Q: What does DFT (r2SCAN) give for AgCu6In5 (P3m1, trigonal)?
A: The volume of the conventional unit cell is 212.6 Å³, the number of atoms in the cell is 12 and the volume per atom is 17.72 Å³.

Q: What does HISS+SOC give for CsRbZn2Bi2 (P4mm, tetragonal)?
A: The volume of the conventional unit cell is 211.2 Å³ and the number of formula units Z is 1.

Task: estimate the DFT (r2SCAN) result for TaFeSi2 (Pbam, orthorhombic).
Answer: volume of the conventional unit cell 621.1 Å³, number of formula units Z 12 and volume per atom 12.94 Å³

Task: estimate the DFT (r2SCAN) result for Li12MgZn12In4Ge16 (I-43m, cubic).
Answer: volume of the conventional unit cell 1699 Å³ and number of atoms in the cell 90

Q: What does PET-MAD-S 1.6 (machine-learned potential) give for NiPtPd8Bi2 (C2/m, monoclinic)?
A: The volume of the conventional unit cell is 387.9 Å³ and the number of formula units Z is 2.

Q: What does r²SCAN+rVV10 give for Sc2ZrTe4 (C2/m, monoclinic)?
A: The volume of the conventional unit cell (14 atoms) is 396.2 Å³.

Q: What does DFT (r2SCAN) give for CaMgSb (I4/mmm, tetragonal)?
A: The volume of the conventional unit cell is 321.2 Å³ and the number of formula units Z is 4.

Task: estimate the MACE-MPA-0+D3(BJ) (machine-learned potential) result for Mg2CdZnO4 (Pm, monoclinic).
Answer: volume of the conventional unit cell (8 atoms) 103.8 Å³

Task: estimate the rVV10 result for C48H26N20 (P-1, triclinic).
Answer: volume of the conventional unit cell (94 atoms) 994.7 Å³

Q: What does r²SCAN+rVV10 give for HgGa2SiAs4 (I-4, tetragonal)?
A: The volume of the conventional unit cell (Z = 2) is 370.2 Å³.

Task: estimate the MS1 result for Mg3ZnS4 (R3m, rhombohedral).
Answer: volume of the conventional unit cell (hexagonal axes, 24 atoms) 529.4 Å³ and volume per atom 22.06 Å³

Q: What does DFT (PBEsol) give for VCo3S4 (P-43m, cubic)?
A: The volume of the conventional unit cell is 128.5 Å³, the number of atoms in the cell is 8 and the volume per atom is 16.06 Å³.

Task: estimate the r²SCAN+rVV10 result for CdPbO2 (P4mm).
Answer: volume of the conventional unit cell (Z = 3) 210.4 Å³

Q: What does DFT (r2SCAN) give for MgPdAl (Amm2, orthorhombic)?
A: The volume of the conventional unit cell (Z = 8) is 405.1 Å³.

Task: estimate the DFT (r2SCAN) result for Ge2SbO6 (C2/c, monoclinic).
Answer: volume of the conventional unit cell (36 atoms) 504.4 Å³

Task: estimate the hybrid DFT (HSE06) result for Nb4AlC2P (P-6m2).
Answer: volume of the conventional unit cell (8 atoms) 111.5 Å³ and volume per atom 13.94 Å³

Q: What does r²SCAN+rVV10 give for Ga3SbTe3 (Cm, monoclinic)?
A: The volume of the conventional unit cell is 422.8 Å³ and the number of atoms in the cell is 14.

Task: estimate the r²SCAN+D3(BJ) result for In4Se3S (P3m1, trigonal).
Answer: volume of the conventional unit cell 227.8 Å³, number of atoms in the cell 8 and volume per atom 28.48 Å³

Task: estimate the DFT (r2SCAN) result for In2Ga2N3As (P3m1, trigonal).
Answer: volume of the conventional unit cell (Z = 1) 128.6 Å³

Q: What does SG4 give for Ag2Al (C2/m, monoclinic)?
A: The volume of the conventional unit cell (Z = 4) is 194.3 Å³.

Q: What does DFT (LDA) give for SbAsP6 (R3, rhombohedral)?
A: The volume of the conventional unit cell (hexagonal axes, Z = 3) is 482.6 Å³.

Q: What does DFT (LDA) give for CdSiP2 chalcopyrite?
A: The volume of the conventional unit cell is 326.6 Å³ and the number of formula units Z is 4.

Q: What does DFT (PBEsol) give for Hf2MoPt (P4/mmm)?
A: The volume of the conventional unit cell (Z = 1) is 70.52 Å³.

Task: estimate the DFT (r2SCAN) result for Li3NpN3 (Pm-3m, cubic).
Answer: volume of the conventional unit cell 80.29 Å³ and number of atoms in the cell 7

Q: What does PET-MAD-S 1.6 (machine-learned potential) give for NaCsGeCl6 (F-43m, cubic)?
A: The volume of the conventional unit cell is 1079 Å³ and the number of formula units Z is 4.

Task: estimate the AM05 result for Li2TlAsS4 (I-42m, tetragonal).
Answer: volume of the conventional unit cell (16 atoms) 357.7 Å³ and volume per atom 22.36 Å³

Q: What does r²SCAN+U give for Ba2Fe2O5 (Pmma, orthorhombic)?
A: The volume of the conventional unit cell (18 atoms) is 265.7 Å³.

Q: What does DFT (r2SCAN) give for LiRu7N2 (R3m)?
A: The volume of the conventional unit cell (hexagonal axes, 30 atoms) is 351.6 Å³.

Task: estimate the PET-MAD-S 1.6 (machine-learned potential) result for KNa2SbI6 (P4/m, tetragonal).
Answer: volume of the conventional unit cell 452.4 Å³ and number of atoms in the cell 10

Q: What does HSE03+SOC give for NaBiTi2O6 (R3, rhombohedral)?
A: The volume of the conventional unit cell (hexagonal axes) is 353.0 Å³, the number of atoms in the cell is 30 and the volume per atom is 11.77 Å³.

Task: estimate the BEEF-vdW result for Mn3Se4 (Fd-3m, cubic).
Answer: volume of the conventional unit cell (56 atoms) 1251 Å³ and volume per atom 22.34 Å³

Q: What does DFT (PBEsol) give for K2AgAuO4 (P-1, triclinic)?
A: The volume of the conventional unit cell (8 atoms) is 124.2 Å³.